compound & symmetry & theory & result \\
\hline
ScNi$_4$As$_2$ & P4$_2$/mnm & r²SCAN & heat capacity at constant volume (50 K) 36.4 J/(mol K); heat capacity at constant volume (100 K) 100.1 J/(mol K); heat capacity at constant volume (200 K) 148.4 J/(mol K); heat capacity at constant volume (298 K) 161.7 J/(mol K); heat capacity at constant volume (600 K) 171.5 J/(mol K); heat capacity at constant volume (1000 K) 173.6 J/(mol K) \\
Ca$_6$Al$_2$NF & Fm-3m & r²SCAN & ΔE$_{hull}$ 1 meV per atom; E$_{coh}$ 3.57 eV per atom; total DOS at the Fermi energy 0.66 per eV per atom; band value of the electronic specific heat coefficient 15.5 mJ/(mol K²); D$_{calc}$ 2.31 g/cc \\